We ran r2SCAN+rVV10 shifted to the HSE06 gap on Sb2Se3 (Fdd2, #43) and found that its refractive index along the a axis at 589 nm is 4.44, its index of refraction for b-polarized light (589 nm) is 2.97 and its refractive index along the c axis at 589 nm is 4.25. In the lab, Sb2Se3 (amorphous) shows a refractive index of 4.013 (at 633 nm, ellipsometry) and a refractive index of 3.66 (at 800 nm, ellipsometry).
When YFeO3 (P6_3/mmc, #194) is calculated with r2SCAN+U, the hole effective mass in the ab plane is 4.7 m₀ and the hole effective mass along the c axis is 4.0 m₀.
We ran vdW-DF-cx on Si3GeSn2 (P3m1) (-2% biaxial strain in the (0001) plane) and found that its computed band-gap energy is 0.00 eV.
When BaSr2SnN (P4/mmm, #123) is calculated with r2SCAN+rVV10, the Ba 5d PDOS at EF (states/eV/Ba atom) is 0.47, the Sr 4d PDOS at EF (states/eV/Sr atom) is 0.33, the Sn 5s PDOS at EF (states/eV/Sn atom) is 0.008, the Sn 5p PDOS at EF (states/eV/Sn atom) is 1.95 and the N 2p PDOS at EF (states/eV/N atom) is 0.25.